Q: What does r2SCAN give for Ga3Co5 (Cmmm, #65)?
A: The stiffness coefficient c44 is 50.1 GPa, the stiffness coefficient c55 is 130 GPa and the stiffness coefficient c66 is 131 GPa.

Q: What does r2SCAN give for Zr2Hf3CaN6 (C2/m, #12)?
A: The stiffness coefficient c46 is -8.6 GPa.

Task: estimate the r2SCAN+rVV10 result for caesium tetrabromozincate (Pnma, #62).
Answer: stiffness coefficient c11 27.1 GPa, stiffness coefficient c12 9.7 GPa, stiffness coefficient c13 9.1 GPa, stiffness coefficient c22 27.5 GPa, stiffness coefficient c23 7.7 GPa and stiffness coefficient c33 24.0 GPa

Task: estimate the r2SCAN result for Pr3Ni6Si2 (Im-3m).
Answer: stiffness coefficient c11 170 GPa, stiffness coefficient c12 81.6 GPa and stiffness coefficient c44 68.1 GPa